* SrSnS2 (No. 92): r²SCAN+rVV10 magnetic moment 0.00 μB per formula unit
* NpNiB4 (No. 123): DFT-r2SCAN total spin moment 0.00 μB/formula unit
* TiCu3 (No. 221): DFT-r2SCAN net moment per formula unit 1.63 μB
* Mn4Co11Ge5 (No. 166): DFT-r2SCAN magnetic moment per formula unit 25.99 μB